Calculated properties

Compound & Space group & Case & Theory & Result \\
\hline
Mn$_{3}$Fe & P4/mmm, #123 & - & r²SCAN & logarithmic derivative of the magnetic moment with respect to volume 0.68; bulk modulus B 89.9 GPa \\
cristobalite-like GeSe$_{2}$ & I-42d, #122 & - & r2SCAN+rVV10 & gravimetric heat capacity (T = 300 K) 0.306 J g⁻¹ K⁻¹ \\
WPd2Pt2 & C2/m & - & r²SCAN & G-modulus 103 GPa; tensile modulus 274 GPa; Poisson's ratio (μ) 0.33; ρ 17.4 g cm⁻³; bulk modulus B 262 GPa; universal anisotropic index 0.65 \\
PrMnGeO$_{5}$ & P-1, #2 & - & r2SCAN+U & germanium 4p occupation number per atom 1.0; centre of gravity of the occupied Ge 4p states with respect to the top of the valence band -4.96 eV; oxygen 2p occupation number per atom 5.0; centre of gravity of the occupied O 2p states with respect to the top of the valence band -3.22 eV \\
SnSi$_{3}$CGe$_{3}$ & Amm2, #38 & - & HSE & V/N 18.7 Å³ per atom \\
In$_{3}$Ga$_{4}$Sb$_{3}$As$_{4}$ & R3m, #160 & -1% biaxial strain in the (10-10) plane & r²SCAN & lattice constant a 4.295 Å; cell parameter along the c axis 72.94 Å; ρ 5.554 g cm⁻³; average nearest-neighbor distance 2.554 Å; minimum first-shell distance around As 2.440 Å; longest center-to-vertex distance in the As coordination polyhedron 2.629 Å \\
MnAu3 & - & (0001) film, about 9 Å thick, with Pt for the outermost Au & GGA-PBEsol & workfunction 5.28 eV \\
W$_{2}$CoIn & Cmcm, #63 & (010)-oriented surface & r²SCAN & workfunction 4.17 eV \\
RbKS & Pnma, #62 & - & r²SCAN & compression modulus 20 GPa \\
NiPdPtIn & F-43m, #216 & - & r²SCAN & magnitude of the Ni spin magnetic moment with spin-orbit coupling 0.68 μB \\
CoSn4 & Ccce & - & r²SCAN & cobalt 3d occupation number per atom 8.1; E$_{F}$-referenced center of mass of the occupied Co 3d partial DOS -1.63 eV; tin 5s occupation number per atom 1.5; E$_{F}$-referenced center of mass of the occupied Sn 5s partial DOS -7.17 eV; tin 5p occupation number per atom 2.5; E$_{F}$-referenced center of mass of the occupied Sn 5p partial DOS -3.51 eV \\
InGa$_{2}$Te$_{2}$ & R3m, #160 & - & PET-OMat-S (machine-learned potential) & Hill-averaged shear modulus G$_{H}$ 16.70 GPa; Young's modulus (Voigt–Reuss–Hill average) 42.56 GPa; VRH Poisson's ratio 0.275; polycrystalline longitudinal elastic wave velocity v$_{l}$ 2.977 km s⁻¹; aggregate shear-wave velocity V$_{S}$ 1.660 km s⁻¹; Debye temperature derived from elastic moduli 181.4 K \\
2H-NbS$_{2}$ & - & - & rVV10 & N(E) within ~0.2 eV of E$_{F}$ 0.960 states/eV per atom \\
Hf$_{3}$Rh$_{2}$In$_{3}$ & P31m, #157 & zinc replacing indium, 1 in 18 & r²SCAN & substitutional energy 0.30 eV \\
I4/mcm CsN3(100) on Fm-3m BaSe(100) & - & - & r2SCAN+rVV10 & work of separation (WoS) 0.37 J m⁻²; minimum interfacial distance 2.76 Å; interface dipole barrier -0.76 eV \\
Mg$_{8}$Au$_{2}$In & C2/m, #12 & - & r²SCAN & mean Bader charge on magnesium atoms 1.32 e; mean Bader charge on gold atoms -3.87 e; mean Bader charge on indium atoms -2.84 e \\